DFT results

ZrMoO$_{5}$ (No. 107) by CHGNet 0.3.0 (machine-learned potential) -> unit cell volume (Z = 2) 279.5 Å³, volume per atom 19.96 Å³
TiZr2O6 (Immm) by LDA -> unit-cell volume 181.2 Å³, number of formula units Z 2